Computed values

MoVNbTa (space group Imm2, orthorhombic); DFT (r2SCAN); reflectance at 450 nm: 56 %; reflectance at 550 nm: 57 %; reflectance at 633 nm: 58 %; reflectance at 650 nm: 59 %
Zn2Ag4La (space group I4/mmm, tetragonal); DFT (r2SCAN); reflectance at 450 nm: 56 %; reflectance at 550 nm: 65 %; reflectance at 633 nm: 65 %; reflectance at 650 nm: 63 %
Rh4Mg3Ca (space group P4/mmm, tetragonal); DFT (r2SCAN); reflectance at 450 nm: 51 %; reflectance at 550 nm: 54 %; reflectance at 633 nm: 56 %; reflectance at 650 nm: 57 %
ScRuGa (space group P-62m); DFT (r2SCAN); reflectance at 450 nm: 47 %; reflectance at 550 nm: 51 %; reflectance at 633 nm: 58 %; reflectance at 650 nm: 58 %